Computed values

Crystal, Space group, System, Theory, Remark, Result, experimental value
potassium sodium gold arsenide (KNa3Au2As2), "Pm, no. 6", -, DFT (r2SCAN), -, E above hull 26 meV/atom; cohesive energy per atom 2.66 eV per atom; crystallographic density Dx 5.55 g/cm^3; formation enthalpy with spin-orbit coupling -0.572 eV per atom, -
CdZn3Te4, P-4m2, -, PET-MAD-S 1.6 (machine-learned potential), without LO-TO splitting, highest Γ-point phonon frequency 190 cm-1, -
olivine-type magnesium thioaluminate, -, "silicon-on-aluminum substitution (Si_Al), growth environment most conducive to this defect, lattice site 4c (0.41, 0.25, 0.91)", r2SCAN with HSE06 band edges, further charges may be stable, "defect formation energy ΔHD,q (q = +1, EF = EV) -1.90 eV; defect formation energy ΔHD,q (q = -1, EF = EV) 4.57 eV", -
titanium gallium nitride (Ti2GaN), "P63/mmc, no. 194", -, vdW-DF3-opt2, -, compression modulus 165 GPa, "bulk modulus 189 GPa (hexagonal, fit to compression data up to about 50 GPa)"
Y3Cu4Zn2 intermetallic, "C2/m, no. 12", -, DFT (r2SCAN), -, ε2^inter(0.5 eV) 72; ε2^inter(0.75 eV) 59; ε2^inter(1 eV) 40; ε2^inter(1.25 eV) 24; ε2^inter(1.5 eV) 18; ε2^inter(2 eV) 7.5, -
SnSiAs2, I-42d, -, SCAN, -, atomic volume 24.2 Å³/atom, -
calcium carbide (CaC2), "Immm, no. 71", -, DFT (r2SCAN), -, elastic stiffness constant C11 110 GPa; elastic stiffness constant C12 51.2 GPa; elastic stiffness constant C13 16.8 GPa; elastic stiffness constant C22 149 GPa; elastic stiffness constant C23 23.7 GPa; elastic stiffness constant C33 127 GPa, -
Ta2Co3Ni3 intermetallic, "Pmmm, no. 47", -, DFT (r2SCAN), -, interband ε2 averaged over 800–2500 nm 32, -
V3Se3I, "P3m1, no. 156", -, r2SCAN+D4, -, atomic volume 21.8 Å³/atom, -
gadolinium cobalt silicide (GdCo9Si4), "I4/mcm, no. 140", -, DFT (r2SCAN), -, elastic stiffness constant C11 292 GPa; elastic stiffness constant C12 209 GPa; elastic stiffness constant C13 116 GPa; elastic stiffness constant C33 329 GPa; elastic stiffness constant C44 77.9 GPa; elastic stiffness constant C66 85.3 GPa, -
lead palladium fluoride (PbPdF4), "I4/mcm, no. 140", temp. 300 K, DFT (r2SCAN), -, lattice thermal conductivity along the a axis within a single 100 nm grain 1.4 W/m·K; lattice thermal conductivity along the b axis within a single 100 nm grain 1.4 W/m·K; c-axis lattice thermal conductivity of a single 100 nm grain 2.0 W/m·K, -
hexagonal Co (0001) deposited on cubic ThN (111), -, -, r2SCAN+rVV10, -, interfacial work of separation 3.74 J/m^2; minimum distance across the interface d_min 2.69 angstrom; V_CPD 1.45 eV, -